First-principles data

ZnSiSb2 (I-42d, tetragonal), carriers: electrons / PBEsol, with the gap widened to HSE06's / electronic dielectric constant with a scissor shift to the HSE06 band gap: 13.9 / total (electronic + ionic) dielectric constant with the gap shifted to that of HSE06: 14.7